According to r2SCAN+rVV10, UNbO4(OH)2 [P21/c] has a total magnetic moment per formula unit of 0.00 μB. According to DFT (r2SCAN), Sr₂Sc₇Hf₂In₃C₃O₂ [P4mm] has a total magnetic moment per formula unit of 0.00 μB. According to r2SCAN+rVV10, TiV₂S₇ [P2₁/m] (remark: the magnetic order is undecided) has a total magnetic moment per formula unit of 2.01 μB. At the hybrid DFT (HSE06) level, Ti₅Te₆Se₂ [C2/m] (remark: doubtful: the run may have ended in a false, metastable or unconverged electronic or spin state; other calculations of this phase find no net moment) shows a total magnetic moment per formula unit of 0.89 μB. At the WC level, B2 NiO (remark: not the ground state) shows a total magnetic moment per formula unit of 1.83 μB. At the r2SCAN+rVV10 level, Rb₂LiGdI₆ [Fm3̄m] shows a total magnetic moment per formula unit of 7.0 μB. At the DFT (r2SCAN) level, KAg₂MnO₃ [Pnma] (remark: another spin order may be lower) shows a total magnetic moment per formula unit of 4.00 μB. According to r2SCAN+rVV10, Th₂HfZr₃Se₆S₆ [P1] has a total magnetic moment per formula unit of 0.00 μB. At the r2SCAN+rVV10 level, Ca₂NiTiO₅ [P2₁/m] shows a total magnetic moment per formula unit of 0.00 μB. At the HSEsol level, Rb2PdI4Br2 [I4/mmm] shows a total magnetic moment per formula unit of 0.00 μB. According to DFT-PBEsol, Zr₂ZnN [P6₃/mmc] has a total magnetic moment per formula unit of 0.00 μB. According to DFT (LDA), BaCuSn₂ [Cmcm] has a total magnetic moment per formula unit of 0.00 μB.